Crystal; Symmetry; Method; Remark; Result
Be7Se2Br10; P1; PBE; -; unit cell volume (Z = 1) 511.7 Å³
Ti2B; Fm-3m; r2SCAN; -; "unit cell volume 162.2 Å³; number of atoms in the cell 12; volume per atom 13.52 Å³"
AlGa2Cu2; P-3m1; LDA; -; "unit-cell volume 71.23 Å³; number of atoms in the cell 5; volume per atom 14.25 Å³"
α-cobalt metal; P63/mmc; MEAM (force field); -; cell volume (2 atoms) 22.09 Å³
E-type ytterbium sesquisulfide; -; r2SCAN; -; unit cell volume (hexagonal axes, 30 atoms) 731.1 Å³
Bi2GdO4F; P2/m; r2SCAN; -; "unit-cell volume (Z = 1) 126.0 Å³; volume per atom 15.75 Å³"
BeLiRbF4; P3; r2SCAN; -; conventional cell volume (14 atoms) 187.0 Å³
LaCeN2; R-3m; r2SCAN; -; "unit cell volume (hexagonal axes) 208.1 Å³; number of formula units Z 3"
Pd2SrO6; P-31m; LDA; -; unit cell volume (Z = 1) 119.0 Å³
D022 vanadium trialuminide; -; PBEsol; -; "unit cell volume (Z = 2) 115.4 Å³; volume per atom 14.42 Å³"
OsY8Si7O28; Cm; revTPSS; -; "volume of the unit cell 1179 Å³; number of atoms in the cell 88"
cubic lithium iodide; -; PBEsol; -; cell volume V (8 atoms) 205.6 Å³
Rh8Nb; I4/mmm; r²SCAN+rVV10; -; unit cell volume (18 atoms) 251.3 Å³
AgCuAuBr4; I-4; GFN1-xTB (tight binding); doubtful: it relaxed to a cell whose proportions differ from the given one's by over 8%; "cell volume 435.5 Å³; number of formula units Z 2"
LaRaTlBr6; P-6; r²SCAN+rVV10; -; conventional cell volume (Z = 1) 287.8 Å³
InLaO; P4/nmm; r2SCAN; -; "unit cell volume 148.7 Å³; number of formula units Z 2"
PtCs2I4Cl2; C2/m; r2SCAN; -; "volume of the unit cell 715.0 Å³; number of atoms in the cell 18"
NpNa2K3O6; C2/m; r2SCAN; -; unit cell volume (24 atoms) 370.8 Å³
CuSbSe2 (copper antimony diselenide); P3m1; LDA; -; "volume of the conventional unit cell 97.12 Å³; number of formula units Z 1; volume per atom 24.28 Å³"
CuNiFe2; P4/mmm; r2SCAN; -; "cell volume 45.80 Å³; number of formula units Z 1"
NaCl; P42/mnm; HSE06; -; "unit cell volume 250.7 Å³; number of formula units Z 4"
NaLaZr2O6; P4/mmm; LDA; -; "unit cell volume 134.7 Å³; number of atoms in the cell 10"
fluorite-type magnesium difluoride; -; PBE+D3; -; "volume of the unit cell 123.6 Å³; number of atoms in the cell 12"
pentlandite-type PdCo8S8; -; r2SCAN; -; unit-cell volume (68 atoms) 982.6 Å³